DFT results

crystal; symmetry; functional; result
Hf2MnCoIr2Al2; P-4m2; r2SCAN meta-GGA; "Fermi-level density of states g(E_F) in the presence of SOC 0.31 per eV per atom; binding energy per atom relative to free atoms (SOC included) 5.78 eV atom⁻¹"
AlMoW2; Ama2; r2SCAN meta-GGA; Fermi-level density of states g(E_F) in the presence of SOC 0.42 per eV per atom
WCo2; P63/mmc; r2SCAN meta-GGA; "Fermi-level density of states g(E_F) in the presence of SOC 0.88 per eV per atom; binding energy per atom relative to free atoms (SOC included) 5.53 eV atom⁻¹"
Au2Ga2La; I4/mmm; r2SCAN meta-GGA; Fermi-level density of states g(E_F) in the presence of SOC 0.41 per eV per atom
TaFeB; P-62m; r2SCAN meta-GGA; "Fermi-level density of states g(E_F) in the presence of SOC 0.39 per eV per atom; binding energy per atom relative to free atoms (SOC included) 6.67 eV atom⁻¹"
NbRh3Ta2; P4/mmm; r2SCAN meta-GGA; "Fermi-level density of states g(E_F) in the presence of SOC 0.73 per eV per atom; binding energy per atom relative to free atoms (SOC included) 6.68 eV atom⁻¹"
Pt2VGa; P4/mmm; r2SCAN meta-GGA; Fermi-level density of states g(E_F) in the presence of SOC 0.35 per eV per atom
FMg2Sb5Sr5; Cmcm; r2SCAN+rVV10; Fermi-level density of states g(E_F) in the presence of SOC 0.06 per eV per atom
Fe2Pd8Sb; C2/m; r2SCAN meta-GGA; Fermi-level density of states g(E_F) in the presence of SOC 0.52 per eV per atom
Ba2Pd4In3Bi; P-4m2; r2SCAN meta-GGA; Fermi-level density of states g(E_F) in the presence of SOC 0.44 per eV per atom
WIr5Al4; P4/mmm; r2SCAN meta-GGA; "Fermi-level density of states g(E_F) in the presence of SOC 0.20 per eV per atom; binding energy per atom relative to free atoms (SOC included) 6.23 eV atom⁻¹"
CuLi2Sn; F-43m; r2SCAN meta-GGA; Fermi-level density of states g(E_F) in the presence of SOC 0.25 per eV per atom
Ni2SnTi2; P4/mbm; r2SCAN meta-GGA; Fermi-level density of states g(E_F) in the presence of SOC 0.55 per eV per atom
Ga4BiSb2Te; I-42m; r2SCAN+rVV10; Fermi-level density of states g(E_F) in the presence of SOC 0.36 per eV per atom
PtSbTe; Pmn21; r2SCAN+rVV10; Fermi-level density of states g(E_F) in the presence of SOC 0.55 per eV per atom
Ir8Ti; I4/mmm; r2SCAN meta-GGA; "Fermi-level density of states g(E_F) in the presence of SOC 0.96 per eV per atom; binding energy per atom relative to free atoms (SOC included) 6.50 eV atom⁻¹"
Ag5BiS6; C2/m; r2SCAN meta-GGA; Fermi-level density of states g(E_F) in the presence of SOC 0.44 per eV per atom
Al3C3Ta4W2; C2/c; r2SCAN meta-GGA; "Fermi-level density of states g(E_F) in the presence of SOC 0.30 per eV per atom; binding energy per atom relative to free atoms (SOC included) 6.97 eV atom⁻¹"
Sb3Sr5; P63/mcm; r2SCAN+rVV10; Fermi-level density of states g(E_F) in the presence of SOC 0.04 per eV per atom
AgAu3Sn2; Cmcm; r2SCAN meta-GGA; Fermi-level density of states g(E_F) in the presence of SOC 0.33 per eV per atom
kesterite Cu2ZnSnSe4; I-4; r2SCAN meta-GGA; Fermi-level density of states g(E_F) in the presence of SOC 0.009 per eV per atom
Ir2Sc7Te2; Imm2; r2SCAN meta-GGA; Fermi-level density of states g(E_F) in the presence of SOC 0.55 per eV per atom
BaSn5; Immm; r2SCAN meta-GGA; Fermi-level density of states g(E_F) in the presence of SOC 0.41 per eV per atom
Hf4PtZn3; Pmm2; r2SCAN meta-GGA; "Fermi-level density of states g(E_F) in the presence of SOC 0.67 per eV per atom; binding energy per atom relative to free atoms (SOC included) 4.65 eV atom⁻¹"